Calculated properties

nickel chromium oxide Ni6CrO8 (R-3m) / PBE+U / conventional cell volume (hexagonal axes) 446.4 Å³ / number of atoms in the cell 45 / volume per atom 9.920 Å³
intermetallic CsRb2In6 (P4/mmm) / DFT-r2SCAN / cell volume V 391.8 Å³ / number of formula units Z 1 / volume per atom 43.53 Å³
cadmium vanadium gallium carbide CdV4GaC2 (P-6m2) / DFT (LDA) / volume of the conventional unit cell (Z = 1) 95.78 Å³
Cs2GeI6 (Fm-3m) / DFT-PBE / unit cell volume 1518 Å³ / number of formula units Z 4
TiV (Imma) / DFT-r2SCAN / unit cell volume 121.8 Å³ / number of formula units Z 4
rhombohedral LaAlO3 (R-3c) / PET-OMat-S (machine-learned potential) / volume of the conventional unit cell (hexagonal axes, Z = 6) 334.2 Å³ / volume per atom 11.14 Å³
As2Te3 (Pnma) / CHGNet 0.3.0+D3(BJ) (machine-learned potential) / unit cell volume 547.8 Å³ / number of atoms in the cell 20 / volume per atom 27.39 Å³
magnesium indium hafnium oxide MgIn2HfO6 (R-3) / SevenNet-l3i5 (machine-learned potential) / volume of the unit cell (hexagonal axes, 30 atoms) 384.6 Å³
calcium lanthanum palladium antimonide CaLa2Pd4Sb3 (P-4m2) / DFT-r2SCAN / cell volume V 235.3 Å³ / number of formula units Z 1
ordered Hf0.5Zr0.5O2 (I4_1/a) / PET-OMat-S (machine-learned potential) / unit-cell volume 273.6 Å³ / number of atoms in the cell 24
zinc-blende TaC / DFT (LDA) / conventional cell volume 108.0 Å³ / number of formula units Z 4 / volume per atom 13.51 Å³
NiCN2 (R-3m) / r2SCAN+rVV10 / cell volume (hexagonal axes, Z = 3) 116.4 Å³ / volume per atom 9.704 Å³
yttrium scandium copper oxide YScCu2O4 (P-3m1) / DFT-PBEsol / unit-cell volume 110.6 Å³ / number of atoms in the cell 8 / volume per atom 13.83 Å³
intermetallic LaPtAuGa2 (P4/nmm) / DFT-PBEsol / volume of the unit cell (Z = 2) 197.1 Å³
Ni8Cu3Ga4Sn2Ge2 (P1) / DFT-r2SCAN / unit-cell volume 261.6 Å³ / number of formula units Z 1
yttrium chloride YCl (R-3m) / vdW-DF-C09 / unit cell volume (hexagonal axes) 319.5 Å³ / number of atoms in the cell 12